Simulation summary

r²SCAN+rVV10 run on HgAs2 (C2/m) finished: mean interband ε″ (800–2500 nm) = 14
DFT (r2SCAN) run on BaGaAl (P4/nmm, tetragonal) finished: mean interband ε″ (800–2500 nm) = 19
DFT (r2SCAN) run on HfTaMn (Imma, orthorhombic) finished: mean interband ε″ (800–2500 nm) = 38
DFT (r2SCAN) run on Zr2C (P-3m1, trigonal) finished: mean interband ε″ (800–2500 nm) = 31
DFT (r2SCAN) run on Ag6Se2F (C2/m, monoclinic) finished: mean interband ε″ (800–2500 nm) = 5.7
DFT (r2SCAN) run on Hf2Rh4Pd2B (I4/mmm, tetragonal) finished: mean interband ε″ (800–2500 nm) = 19
DFT (r2SCAN) run on VRu2Zn (Cmcm, orthorhombic) finished: mean interband ε″ (800–2500 nm) = 40
DFT (r2SCAN) run on ZrRh5P (P4/mmm) finished: mean interband ε″ (800–2500 nm) = 40